r2SCAN+rVV10 predicts that PmPuBr5 (P21/m) has a hole mass along the b-axis of 4.3 m0, a mh* normal to the bc plane of 13 m0 and a mh* along c of 28 m0.
r2SCAN+rVV10 gives Ba2CdBr6 (#14) (T = 300 K) a frequency below which phonons contribute 50% of κL in 100 nm grains of 24 cm^-1 and a frequency below which phonons contribute 90% of κL in 100 nm grains of 83 cm^-1.
PET-OMAD-S (machine-learned potential) predicts that ZrSi2C3 (#44) (uniaxial strain ε = -1.5% along [010]) (remark: without LO-TO splitting) has a highest phonon wavenumber at q = 0 (without LO–TO splitting) of 768 cm^-1.
PET-OMat-S (machine-learned potential) gives K2ZnCdAs2 (P-4m2) a formation energy of -0.40 eV per atom.
r2SCAN+U predicts that MgZnNiF6 (#163) has a Weiss constant θ of -3.4 K.
HSE06 gives Fe on Mg's site in Mg3ZnSe4 (P-43m) a transition level ε(+1/0) measured from the VBM of 0.77 eV and a transition level ε(+1/0) measured down from the CBM of 2.48 eV.
r²SCAN predicts that CaMg3 (#63) has a spectral width of the hyperbolic regime of 0.00 eV and a ⟨ε2^inter⟩ (800–2500 nm) of 42.
r2SCAN+D3(BJ) gives Sb8Se9 (#166) ((0001) plane strained biaxially by +2%) a mean atomic volume of 27.9 Å³/atom.
PBEsol+SOC predicts that Fe2IrZn (#123) has a computed VBM–CBM gap of 0.00 eV.
HSE06 + SOC predicts that p-type carriers in Sr3Si2As4 (#15) has a Seebeck coefficient at 300 K and a carrier concentration of 1e+18 cm⁻³ of 473 μV/K, a Seebeck coefficient at 300 K and a carrier concentration of 1e+19 cm⁻³ of 286 μV/K, a Seebeck coefficient at 300 K and a carrier concentration of 1e+20 cm⁻³ of 160 μV/K and a Seebeck coefficient at 300 K and a carrier concentration of 1e+21 cm⁻³ of 58 μV/K.
r2SCAN+rVV10 gives zirconium tungstate (ZrW2O8) (#12) a zirconium 4d occupation number per atom of 1.6, a centre of gravity of the occupied Zr 4d states with respect to the top of the valence band of -3.28 eV, a tungsten 5d occupation number per atom of 3.1, a centre of gravity of the occupied W 5d states with respect to the top of the valence band of -3.79 eV, an oxygen 2p occupation number per atom of 4.8 and a centre of gravity of the occupied O 2p states with respect to the top of the valence band of -2.14 eV.
HSE06 predicts that C on O's site in amorphous TiO2 (mean over sites) (remark: this method missed its lab check; a learned potential made the glass; only 2 of 6 sites gave a value) has a vertical transition level (-1 → 0) relative to the valence band maximum of 1.43 eV, an E_CBM − ε_vert(-1→0) of 2.77 eV, a vertical transition level (-1 → -2) relative to the valence band maximum of 3.72 eV and an E_CBM − ε_vert(-1→-2) of 0.49 eV.